Simulation summary

triclinic Ba₂Ga₂TaNbO₁₀ (space group No. 2); GGA-PBEsol; average high-frequency dielectric constant: 4.526; zero-frequency electronic refractive index (directional average): 2.127
orthorhombic BaTeS₂ (space group No. 44); r²SCAN+rVV10 and r²SCAN; largest energy harvesting figure of merit e_31,f²/ε: 4.4 GPa
triclinic C₄H₁₀N₄O₂ (space group No. 2), at 4 GPa; rev-vdW-DF2 (remark: doubtful); hole eff. mass (directional harmonic avg.): 6.564 m₀
triclinic Ag₄HgCl₇ (space group No. 2); r²SCAN+rVV10; magnetic moment per atom: 0.00 μ_B/atom
rhombohedral Na₄Pb₂Sb₂IBr (space group No. 160); HSE06+D3; magnetic moment per atom: 0.00 μ_B/atom
rhombohedral BaSrRhGe (space group No. 160); r²SCAN+rVV10; cell volume per atom: 34.5 Å^3/atom
BF3 (space group Cmc21); r²SCAN+rVV10; theoretical energy band gap: 9.29 eV
LaYH4 (space group P4/mmm), 1 + 1 superlattice; LDA; cell volume per atom: 12.6 Å^3/atom